[LDA] tetragonal Ba2ZrSnO6 (P4/mmm, tetragonal): unit-cell volume = 138.9 Å³, number of formula units Z = 1
[PET-OMAD-S (machine-learned potential)] trigonal CsCaBiBr6 (P312, trigonal): unit-cell volume (Z = 1) = 375.2 Å³, volume per atom = 41.69 Å³
[r2SCAN] orthorhombic K3AuSi3Ge (Pmn21, orthorhombic): unit-cell volume = 472.0 Å³, number of formula units Z = 2
[PET-OMat-S (machine-learned potential)] orthorhombic RuZnB4 (Pmm2, orthorhombic): unit-cell volume (6 atoms) = 55.42 Å³, volume per atom = 9.237 Å³
[r2SCAN+rVV10] Pb9As4S15 (R3m): unit-cell volume (hexagonal axes) = 2135 Å³, number of formula units Z = 3
[MACE-MPA-0 (machine-learned potential)] tetragonal PdCuIr4 (P4/mmm, tetragonal): unit-cell volume (6 atoms) = 101.5 Å³
[HSE06] monoclinic Hf3ZnCd2Ga6 (C2/m, monoclinic): unit-cell volume (Z = 2) = 422.7 Å³
[PBE] TiV3O8 (Cmmm): unit-cell volume = 243.2 Å³, number of atoms in the cell = 24
[PET-OMat-S+D3(BJ) (machine-learned potential)] tetragonal lutetium oxyiodide (P4/nmm, tetragonal): unit-cell volume = 131.4 Å³, number of atoms in the cell = 6
[vdW-DF3-opt2] CaPbTe2 (P4/mmm): unit-cell volume = 131.6 Å³, number of atoms in the cell = 4, volume per atom = 32.91 Å³
[r2SCAN, at 300 K with vibrations] rock salt europium(II) oxide: unit-cell volume = 130.4 Å³, number of formula units Z = 4
[optPBE-vdW] hexagonal ordered Sn0.25Si0.75 (P-6m2, hexagonal): unit-cell volume (8 atoms) = 193.3 Å³
[r2SCAN+rVV10] KLiSb2Cl8 (P-1): unit-cell volume (12 atoms) = 338.6 Å³, volume per atom = 28.22 Å³
[r2SCAN+SOC] MgLa2Al (Fm-3m): unit-cell volume (Z = 4) = 467.9 Å³, volume per atom = 29.24 Å³
[r2SCAN] tetragonal Ca4AuZn (P4/mmm, tetragonal): unit-cell volume = 179.5 Å³, number of formula units Z = 1
[LDA] cubic SrHfGe2O6 (F-43m, cubic): unit-cell volume = 469.5 Å³, number of formula units Z = 4